DFT results

compound  symmetry  method  result
trigonal Ir2 Ru1 Y3  P-3m1, no. 164  r2SCAN  unscreened plasma energy of free electrons 5.82 eV; lowest plasmon 11.25 eV; plasmonic quality −ε1/ε2 at 633 nm 0.69; sunlight absorbed by an opaque piece 38 %; daylight through a 10 nm film 45 %; width of hyperbolic range 0.00 eV
Ti4TaCo  Cmmm  r2SCAN  unscreened plasma energy of free electrons 3.40 eV; least unscreened plasma energy over polarisations 2.96 eV; lowest plasmon 18.08 eV; sunlight absorbed by an opaque piece 41 %; daylight through a 10 nm film 19 %; width of hyperbolic range 0.00 eV
tetragonal Au4 In3  I4/mmm, no. 139  r2SCAN  unscreened plasma energy of free electrons 6.06 eV; least unscreened plasma energy over polarisations 5.06 eV; lowest plasmon 9.78 eV; plasmonic quality −ε1/ε2 at 633 nm 0.86; sunlight absorbed by an opaque piece 23 %; daylight through a 10 nm film 18 %
orthorhombic Ir3 Nb1 Ti4  Pmmm, no. 47  r2SCAN  unscreened plasma energy of free electrons 3.82 eV; least unscreened plasma energy over polarisations 2.82 eV; lowest plasmon 11.51 eV; plasmonic quality −ε1/ε2 at 633 nm 0.10; sunlight absorbed by an opaque piece 38 %; daylight through a 10 nm film 16 %